Computed values

Calculations on Mn2CoNi3Au2N (Fmm2) with DFT (r2SCAN) (remark: another spin order may be lower) yield a magnetic moment of 10.18 μB/formula unit.
With DFT (r2SCAN), we obtain for ZnMn2S3 (Cmc21) a magnetic moment of 0.00 μB/formula unit.
With DFT (r2SCAN), we obtain for Ac2SnO (actinium tin oxide) (#152) a magnetic moment of 0.00 μB/formula unit.
Calculations on Mo3Co2N (molybdenum cobalt nitride) (#213) with DFT (r2SCAN) yield a magnetic moment of 2.99 μB/formula unit.
With hybrid DFT (HSE06), we obtain for Fe2AlB2 MAB phase a magnetic moment of 3.13 μB/formula unit.
Calculations on Mn5Si2 (manganese silicide) (#72) with DFT (r2SCAN) yield a magnetic moment of 0.85 μB/formula unit.
With DFT (r2SCAN), we obtain for LiFe6PdN2 (lithium iron palladium nitride) (#8) a magnetic moment of 16.84 μB/formula unit.
Calculations on NaAc2FeSe6 (Fm-3m) with optB88-vdW (remark: another spin order may be lower) yield a magnetic moment of 2.54 μB/formula unit.
Calculations on Sn8SeS7 (R3) with r2SCAN+rVV10 yield a magnetic moment of 0.00 μB/formula unit.
With DFT (r2SCAN), we obtain for CsK3MgI6 (cesium potassium magnesium iodide) (#167) a magnetic moment of 0.00 μB/formula unit.
With hybrid DFT (HSE06), we obtain for cubic perovskite SrSnO3 a magnetic moment of 0.00 μB/formula unit.
With DFT-LDA, we obtain for MnFe3Ga4 (P4/mmm) (remark: another spin order may be lower) a magnetic moment of 3.38 μB/formula unit.
Calculations on Fe5Ag5C2 (iron silver carbide) (#216) with DFT (PBE) (remark: another spin order may be lower) yield a magnetic moment of 6.61 μB/formula unit.
Calculations on LiHgAsO4 (#62) with DFT (r2SCAN) yield a magnetic moment of 0.00 μB/formula unit.
With DFT (r2SCAN), we obtain for CdAl3SiP5 (#4) a magnetic moment of 0.00 μB/formula unit.
Calculations on Na2CuAs (sodium copper arsenide) (#63) with DFT (r2SCAN) yield a magnetic moment of 0.00 μB/formula unit.
Calculations on LiAsCr4O8 (#44) with DFT (PBE) yield a magnetic moment of 0.00 μB/formula unit.
With r2SCAN+rVV10, we obtain for Pb2TiO5 (P1) a magnetic moment of 0.00 μB/formula unit.
Calculations on CoIr3 (I4/mmm) with HISS yield a magnetic moment of 2.85 μB/formula unit.
Calculations on PtAu3 intermetallic (#194) with DFT (r2SCAN) yield a magnetic moment of 0.00 μB/formula unit.
With DFT (r2SCAN), we obtain for LiGeBO4 (I-4) a magnetic moment of 0.00 μB/formula unit.
Calculations on FeGa2S4 (iron gallium sulfide) (#111) with hybrid DFT (HSE06) (remark: not the ground state) yield a magnetic moment of 4.00 μB/formula unit.
Calculations on Fe6GaTl (P4/mmm) with hybrid DFT (HSE06) (remark: another spin order may be lower) yield a magnetic moment of 16.45 μB/formula unit.
Calculations on K2PdF4 (potassium palladium fluoride) (#139) with DFT (r2SCAN) yield a magnetic moment of 0.00 μB/formula unit.